First-principles data

## Rb4Au2IBr [P2/m]
r2SCAN+rVV10 shifted to the HSE06 gap results
absorption threshold for vertical transitions at α = 1 μm⁻¹: 3.47 eV
calculated absorption edge offset above Eg: 0.08 eV
absorption threshold for vertical transitions at α = 10 μm⁻¹: 3.66 eV
589 nm absorption coefficient due to k-conserving transitions: 0.00 per μm
ideal solar cell efficiency η (thickness L = 0.5 μm, direct absorption): 1.4 %

## aluminum diboride [P6/mmm, No. 191]
r2SCAN results
intrinsic resistivity at 300 K: 4 μΩ·cm